Computed values

crystal & space group & case & method & result \\
\hline
Nb3S2 & I4/mmm & - & r²SCAN+rVV10 & energy of exfoliation 34.5 meV/Å^2; E_exf per atom 77 meV atom⁻¹; single-layer electronic density of states at the Fermi energy 0.33 per eV per atom; monolayer WF 4.14 eV; vertical distance between the top and bottom atoms of a layer 5.26 Å \\
RhTeBr & P3m1 & - & r²SCAN+rVV10 & energy of exfoliation 18.5 meV/Å^2; E_exf per atom 75 meV atom⁻¹; E_exf (lower-energy stacking) 18.9 meV/Å^2; vacuum level difference between the two sides of the monolayer 0.70 eV \\
monoclinic ordered SnSe₁.₅S₀.₅ & #6 & - & r²SCAN+rVV10 & energy of exfoliation 16.7 meV/Å^2; E_exf per atom 69 meV atom⁻¹; vacuum level difference between the two sides of the monolayer 0.13 eV \\
TiV3Se8 & R-3m & - & r²SCAN+rVV10 & energy of exfoliation 20.8 meV/Å^2; E_exf per atom 70 meV atom⁻¹; E_exf (lower-energy stacking) 22.9 meV/Å^2; single-layer electronic density of states at the Fermi energy 0.18 per eV per atom; monolayer WF 5.58 eV \\
rhombohedral Sn₃Te₄ & #166 & - & r²SCAN+rVV10 & energy of exfoliation 21.5 meV/Å^2; E_exf per atom 48 meV atom⁻¹; single-layer electronic density of states at the Fermi energy 0.40 per eV per atom; monolayer WF 4.97 eV; vertical distance between the top and bottom atoms of a layer 10.99 Å \\
orthorhombic CoNbSe₄ & #31 & - & r²SCAN+rVV10 & energy of exfoliation 22.6 meV/Å^2; E_exf per atom 76 meV atom⁻¹; single-layer electronic density of states at the Fermi energy 0.16 per eV per atom; VB–CB overlap (monolayer) 0.14 eV; monolayer WF 5.34 eV \\
orthorhombic YAlC & #63 & - & r²SCAN+D4 & energy of exfoliation 218.8 meV/Å^2; exfoliation energy excluding the vdW contribution 203.99 meV/Å^2 \\
monoclinic C₃H₄CuN₃S & #14 & - & r²SCAN+rVV10 & energy of exfoliation 16.6 meV/Å^2; E_exf per atom 21 meV atom⁻¹; monolayer IP 2.83 eV; electron affinity of the monolayer 0.40 eV \\
triclinic ZnV₂O₂F₈ & #2 & - & r²SCAN+rVV10 & energy of exfoliation 11.3 meV/Å^2; E_exf per atom 23 meV atom⁻¹; monolayer IP 10.00 eV; electron affinity of the monolayer 6.42 eV \\
rhombohedral NiPt₃O₈ & #166 & - & r²SCAN+rVV10 & energy of exfoliation 25.5 meV/Å^2; E_exf per atom 68 meV atom⁻¹; E_exf (lower-energy stacking) 27.5 meV/Å^2 \\
monoclinic CuGa₂(SeO₃)₄ & #14 & - & r²SCAN+rVV10 & energy of exfoliation 20.1 meV/Å^2; E_exf per atom 36 meV atom⁻¹; monolayer IP 6.29 eV; electron affinity of the monolayer 4.38 eV \\
Co2Nb4S13 & C2/m & - & r²SCAN+rVV10 & energy of exfoliation 21.3 meV/Å^2; exfoliation energy excluding the vdW contribution 4.36 meV/Å^2 \\
orthorhombic InBr₂F & #71 & - & r²SCAN+rVV10 & energy of exfoliation 12.6 meV/Å^2; E_exf per atom 51 meV atom⁻¹; monolayer IP 7.60 eV; electron affinity of the monolayer 4.15 eV; vertical distance between the top and bottom atoms of a layer 3.73 Å \\
trigonal La₂GeBr₂ & #164 & - & r²SCAN+rVV10 & energy of exfoliation 12.5 meV/Å^2; E_exf per atom 42 meV atom⁻¹; monolayer IP 4.91 eV; electron affinity of the monolayer 4.25 eV \\
orthorhombic Ca₃Ir & #63 & - & r²SCAN+rVV10 & energy of exfoliation 56.3 meV/Å^2; E_exf per atom 267 meV atom⁻¹; single-layer electronic density of states at the Fermi energy 0.47 per eV per atom; monolayer WF 3.04 eV; vertical distance between the top and bottom atoms of a layer 4.11 Å \\
monoclinic vanadium trifluoride oxide (VOF₃) & #14 & - & r²SCAN+rVV10 & energy of exfoliation 14.6 meV/Å^2; E_exf per atom 30 meV atom⁻¹; monolayer IP 10.01 eV; electron affinity of the monolayer 6.85 eV \\
rhombohedral CaSb₂Te₄ & #166 & - & r²SCAN+rVV10 & energy of exfoliation 18.9 meV/Å^2 \\
rhombohedral Li₂MoCl₆ & #148 & - & r²SCAN+U+rVV10 & energy of exfoliation 12.4 meV/Å^2; E_exf per atom 46 meV atom⁻¹; monolayer IP 7.64 eV; electron affinity of the monolayer 6.45 eV \\
orthorhombic GdSeAt & #59 & - & r²SCAN+rVV10 & energy of exfoliation 13.1 meV/Å^2; E_exf per atom 54 meV atom⁻¹; monolayer IP 6.34 eV \\
3R-niobium(IV) selenide & - & - & r²SCAN+rVV10 & energy of exfoliation 22.3 meV/Å^2; exfoliation energy excluding the vdW contribution 4.75 meV/Å^2 \\
monoclinic Au₂P₂S₆ & #12 & - & r²SCAN+rVV10 & energy of exfoliation 15.9 meV/Å^2; E_exf per atom 52 meV atom⁻¹; monolayer IP 5.63 eV; electron affinity of the monolayer 5.51 eV \\
monoclinic ordered VI₀.₅Br₁.₅ & #12 & - & r²SCAN+U+rVV10 & energy of exfoliation 11.8 meV/Å^2; E_exf per atom 51 meV atom⁻¹; E_exf (lower-energy stacking) 12.4 meV/Å^2 \\
MnTa2Te6 & C2/m & - & r²SCAN+rVV10 & energy of exfoliation 24.33 meV/Å^2 \\
TbB & R-3m & - & r²SCAN+D4 & energy of exfoliation 115.6 meV/Å^2; exfoliation energy excluding the vdW contribution 104.62 meV/Å^2 \\
CdI2-type SiS2 & P-3m1 & - & vdW-DF-cx & energy of exfoliation 20.0 meV/Å^2 \\
monoclinic FeNb₂Se₆ & #12 & - & r²SCAN+rVV10 & energy of exfoliation 22.2 meV/Å^2; E_exf per atom 77 meV atom⁻¹; single-layer electronic density of states at the Fermi energy 0.16 per eV per atom; monolayer WF 5.13 eV; net moment μ_net of the free-standing layer 2.4 μB per formula unit \\
rhombohedral AlGeSe & #166 & - & r²SCAN+rVV10 & energy of exfoliation 14.9 meV/Å^2 \\
Sc2CF2 & R-3m & - & r²SCAN+rVV10 & energy of exfoliation 17.1 meV/Å^2; E_exf per atom 31 meV atom⁻¹; E_exf (lower-energy stacking) 26.7 meV/Å^2; monolayer IP 4.98 eV \\
PaOTeI & R3m & - & r²SCAN+rVV10 & energy of exfoliation 20.7 meV/Å^2; E_exf per atom 69 meV atom⁻¹; vacuum level difference between the two sides of the monolayer 0.26 eV; vertical distance between the top and bottom atoms of a layer 4.54 Å \\
hexagonal iron germanium telluride (Fe₃GeTe₂) & #194 & - & r²SCAN+rVV10 & energy of exfoliation 27.0 meV/Å^2; E_exf per atom 63 meV atom⁻¹; single-layer electronic density of states at the Fermi energy 0.46 per eV per atom; monolayer WF 4.63 eV; net moment μ_net of the free-standing layer 6.97 μB per formula unit \\
rhombohedral As₂Te₂S & #166 & orbitals: As S Te & r²SCAN+D3 & energy of exfoliation 22.0 meV/Å^2; monolayer VBM As(s) fraction 17 %; monolayer VBM As(p) fraction 3 %; monolayer VBM S(s) fraction 0.00 %; monolayer VBM S(p) fraction 29 %; monolayer VBM Te(s) fraction 0.00 % \\
orthorhombic ScAlTe₃ & #40 & - & r²SCAN+rVV10 & energy of exfoliation 9.9 meV/Å^2; E_exf per atom 28 meV atom⁻¹; E_exf (lower-energy stacking) 15.6 meV/Å^2; monolayer IP 5.42 eV \\